Calculated properties

When KMo2O4 in Fd-3m, cubic is calculated with LDA (remark: not the ground state), the magnetic moment per formula unit is 1.61 μB.
When Heusler Mn2VGa in Fm-3m is calculated with MS2, the total spin moment is 2.0 μB per formula unit.
When W3MnRh4 in Pmm2 is calculated with r2SCAN, the magnetic moment is 0.00 μB per formula unit.
We ran r2SCAN+U on Ca2BiCrO6 in P21/m and found that its net moment is 0.00 μB/formula unit.
When CrO6WY in P-31c, trigonal is calculated with r2SCAN+U, the total spin moment per formula unit is 3.00 μB.
We ran r2SCAN+rVV10 on GeSTl in P-3m1, trigonal and found that its magnetic moment is 0.00 μB/formula unit.
We ran r2SCAN+rVV10 on Au2CSe in P-1, triclinic and found that its magnetic moment is 0.00 μB/formula unit.
When GaSe4Ta4Te4 in F-43m, cubic is calculated with r2SCAN (remark: the magnetic order is undecided), the total spin moment per formula unit is 0.94 μB.
We ran optB86b-vdW on magnesium carbonate in R32, rhombohedral and found that its total magnetic moment per formula unit is 0.00 μB.
We ran PBEsol on H4Li4Rh in I4/m, tetragonal and found that its total magnetic moment per formula unit is 0.00 μB.
We ran PBE on YPtSb in F-43m and found that its magnetic moment per formula unit is 0.00 μB.
We ran r2SCAN+U on B5CoNdO10 in P2_1/c, monoclinic (remark: 4f moments left out; the magnetic order is undecided) and found that its net magnetic moment per formula unit is 3.00 μB.
We ran r2SCAN on HgNb3S6 in P-6m2, hexagonal and found that its net moment is 0.00 μB/formula unit.
We ran HSE06 on FeHf2N in P6_3/mmc, hexagonal (remark: another spin order may be lower) and found that its total spin moment is 1.24 μB per formula unit.
When metaarsenious acid in P2_1/c, monoclinic is calculated with r2SCAN+D4, the magnetic moment is 0.00 μB per formula unit.
We ran HSE06 on Co2Mo2W in I4mm, tetragonal (remark: another spin order may be lower) and found that its net magnetic moment is 2.36 μB/formula unit.
When Fe2Pt in Fd-3m, cubic is calculated with optB86b-vdW, the net moment per formula unit is 5.03 μB.
When AlCo4Ru3 in Cm, monoclinic is calculated with LDA (VWN) (remark: another spin order may be lower), the magnetic moment is 4.21 μB per formula unit.
We ran r2SCAN on NdNi2Si2 in I4/mmm, tetragonal (remark: 4f moments left out) and found that its total spin moment is 0.00 μB per formula unit.
When LaMn2N3Ni in P2_12_12_1, orthorhombic is calculated with r2SCAN, the total magnetic moment is 0.00 μB/formula unit.
When W2MnS4Se2 in P3m1 is calculated with TASK (remark: not the ground state), the net magnetic moment is 3.01 μB/formula unit.
We ran PBE on CrN3Ti2 in C2/m, monoclinic (remark: other calculations of this phase find no net moment) and found that its total spin moment is 1.93 μB per formula unit.
When La2MnS5Y in Cmc2_1, orthorhombic is calculated with r2SCAN, the net moment is 0.00 μB/formula unit.
When C6H14Cl4CoAs2 in P2_1/c, monoclinic is calculated with B1WC (remark: another spin order may be lower), the net moment is 3.00 μB per formula unit.
When Fe4K3O8 in P-4, tetragonal is calculated with r2SCAN+U, the total spin moment is 1.00 μB per formula unit.
When KNbO2 in P6_3/mmc, hexagonal is calculated with r2SCAN+rVV10, the total magnetic moment is 0.00 μB/formula unit.
When CoMn6Ni3 in P4mm, tetragonal is calculated with SOGGA (remark: doubtful; another spin order may be lower), the magnetic moment per formula unit is 5.57 μB.
We ran PBE on KScSe2 in R-3m, rhombohedral and found that its total magnetic moment per formula unit is 0.00 μB.
When CoKO2 in P2_1/c, monoclinic is calculated with r2SCAN+U+rVV10, the magnetic moment is 0.00 μB/formula unit.
When scheelite-type BaMoO4 in I41/a is calculated with r2SCAN+rVV10, the total magnetic moment is 0.00 μB per formula unit.
We ran SCAN on Co3Fe in Pm-3m, cubic and found that its total spin moment per formula unit is 8.14 μB.
We ran r2SCAN on FeP2Zr2 in C2/m, monoclinic and found that its magnetic moment per formula unit is 0.00 μB.